Within r²SCAN+U+rVV10, Ag2 Br6 V1 in #15 is found to have an energy above hull of 140 meV/atom and a density of 4.30 g/cm³.
Within PBEsol+DMFT, Co2 Cu1 Ni1 in #119 is found to have a largest lasting moment of a d shell in the paramagnet of 1.131 μB, a largest instantaneous moment of a d shell of 1.686 μB and a mass enhancement of the quasiparticles of 2.869.
Within r²SCAN+U, a (11-20)-oriented surface of Mn1 O2 Zn1 in #156 is found to have a surface energy of 1.08 J/m2.
Within r²SCAN+U, Bi2 Mn1 O8 Ru1 in #65 is found to have a resistivity times mean free path along worst axis of 87.7 ×10⁻¹⁶ Ω m².